First-principles data

Q: What does HSE06 hybrid DFT give for a vacancy–Re defect pair (V(S)–Re(Mo)) in molybdenite (MoS2) in P63/mmc (remark: the donor level of Re_Mo is probably too deep)?
A: The E_bind for p-type limit, E_F = E_v (isolated defects minus complex) is 0.07 eV, the E_bind for E_F = E_v + E_g/2 (isolated defects minus complex) is 0.66 eV, the E_bind for n-type limit, E_F = E_c (isolated defects minus complex) is 0.91 eV and the E_bind for neutral pair from neutral constituents (isolated defects minus complex) is 0.95 eV.

Q: What does r2SCAN meta-GGA give for VMnRuGa in P4mm?
A: The interband imaginary permittivity ε″ at 3 eV is 25 and the interband imaginary permittivity ε″ at 5 eV is 9.8.